DFT results

Within DFT (PBEsol), monoclinic InAg4Y3Te8 [C2/m, #12] is found to have a cell volume (Z = 2) of 1144 Å³ and a volume per atom of 35.75 Å³.
Within HSEsol, orthorhombic Ga2Ru [Fddd, #70] is found to have a volume of the unit cell (24 atoms) of 326.4 Å³.
Within r²SCAN+rVV10, tetragonal Bi4AgPt3Ba2 [P-4m2, #115] is found to have a unit cell volume of 265.1 Å³, a number of atoms in the cell of 10 and a volume per atom of 26.51 Å³.
monoclinic Ga4GeS8 [C2/m, #12] was studied in SevenNet-l3i5 (machine-learned potential), where its conventional cell volume (26 atoms) equals 611.6 Å³.
trigonal ZnCd3S2Se2 [P3m1, #156] was studied in DFT (PBEsol), where its unit cell volume equals 200.1 Å³ and its number of atoms in the cell equals 8.
Within DFT (PBEsol), rhombohedral PtBa2 [R-3m, #166] is found to have a volume of the unit cell (hexagonal axes) of 382.0 Å³ and a number of atoms in the cell of 9.
tetragonal AgSrSeCl [P4/nmm, #129] was studied in DFT (PBEsol), where its unit cell volume (8 atoms) equals 185.2 Å³.
Ni2Rh2Al5Si3 [Fmm2] was studied in DFT (PBEsol), where its unit cell volume equals 711.6 Å³ and its number of atoms in the cell equals 48.